Calculated properties

InCu₃O₂ (space group No. 3) by MACE-MPA-0 (machine-learned potential) => unit cell volume (12 atoms) 186.5 Å³
Co₅Ni (space group No. 6) by EAM (force field) => unit cell volume 66.60 Å³, number of atoms in the cell 6
AuAgIn (space group No. 216) by PET-OMat-S (machine-learned potential) => unit cell volume (12 atoms) 277.2 Å³
Ga₂Al₃P₃As₂ (space group No. 44) by PBE => unit cell volume 438.1 Å³, number of atoms in the cell 20, volume per atom 21.91 Å³